With r²SCAN with HSE06 band edges, we obtain for ErSi on top of CdTe (110) (remark: this method failed a lab check: a barrier's change between two contacts on one III–V crystal; this method failed a lab check: a barrier's change between two nitrides or other such compounds on Si or Ge; 4f levels left out) an n-type SBH of -0.16 eV and a p-type SBH of 1.40 eV.

With r²SCAN+rVV10 with HSE06 band edges, we obtain for TbZn (110) deposited on AlGa3N4 (010) [wurtzite (11-20)] (remark: this method failed a lab check: a barrier's change between two metals on one substrate; 4f levels left out) an n-type SBH of 1.39 eV and a p-type SBH of 2.34 eV.

With r²SCAN with HSE06 band edges, we obtain for YCu5 on top of O-terminated diamond (001) (remark: this method failed its lab check) an n-type SBH of 4.81 eV and a p-type SBH of 0.49 eV.

Calculations on MgEr on top of Ge (111) with r²SCAN with HSE06 band edges (remark: this method failed its lab check; 4f levels left out) yield an n-type SBH of 0.50 eV and a p-type SBH of 0.16 eV.

With r²SCAN with HSE06 band edges, we obtain for MoNi4 on top of Si (110) (remark: this method failed its lab check) an n-type SBH of 0.62 eV and a p-type SBH of 0.50 eV.

With r²SCAN+rVV10 with HSE06 band edges, we obtain for the Sn (100)/fluorite-type PbF2 (111) interface an n-type SBH of 1.85 eV.

With r²SCAN with HSE06 band edges, we obtain for Nb3Pt on top of Si (110) (remark: this method failed its lab check) an n-type SBH of 0.52 eV and a p-type SBH of 0.60 eV.

With r²SCAN+rVV10 with HSE06 band edges, we obtain for VRh3 (110) deposited on SiO2 (110) (I-42d) (remark: this method failed a lab check: a barrier's change between two metals on one substrate) an n-type SBH of 3.24 eV and a p-type SBH of 4.59 eV.

With r²SCAN+rVV10 with HSE06 band edges, we obtain for monolayer MoSe2 on Sb(0001) (remark: this method failed a lab check: a barrier's change between two contacts, against spectra) an n-type SBH of 0.384 eV and a p-type SBH of 1.42 eV.

Calculations on Pt (111) deposited on AlN (11-20) with r²SCAN+rVV10 with HSE06 band edges (remark: this method failed a lab check: a barrier's change between two metals on one substrate) yield an n-type SBH of 3.42 eV and a p-type SBH of 2.23 eV. In experiments on Pt on AlN, the Schottky barrier for electrons is 0.9 eV (film, 293 K, apparent barrier, ideality factor 5.5, inhomogeneous interface, 2 nm GaN cap, Si-doped, I-V).

Calculations on Pnnm NiSb2(010) on Cc Cu2SiSe3(010) with r²SCAN+rVV10 with HSE06 band edges (remark: this method failed a lab check: a barrier's change between two metals on one substrate) yield an n-type SBH of 0.773 eV and a p-type SBH of 0.640 eV.

Calculations on P4/mmm MnGa(001) on I-42d CuBSe2(101) with r²SCAN+rVV10 with HSE06 band edges (remark: this method failed a lab check: a barrier's change between two metals on one substrate) yield an n-type SBH of 1.54 eV and a p-type SBH of 0.81 eV.

With DFT-r2SCAN, we obtain for substitutional C on the N site at the Pt(311)/GaN(10-10) interface (2.02 x 10^14 cm^-2) (remark: an idealized interface; this method failed its lab check on Si and Ge) an electron Schottky barrier height of 1.56 eV and a SBH for holes of 0.80 eV.

Calculations on LaPb3 on top of c-BN (110) with r²SCAN with HSE06 band edges (remark: this method failed its lab check) yield an n-type SBH of 2.76 eV and a p-type SBH of 3.02 eV.

Calculations on LiGa (110) deposited on rhombohedral GeTe (11-20) with r²SCAN+rVV10 with HSE06 band edges (remark: this method failed a lab check: a barrier's change between two metals on one substrate) yield an n-type SBH of 0.152 eV.

With r²SCAN+rVV10 with HSE06 band edges, we obtain for Pm-3m VRh3(111) on P63/mmc MoS2(0001) (remark: this method failed a lab check: a barrier's change between two metals on one substrate) an n-type SBH of 0.518 eV and a p-type SBH of 0.929 eV.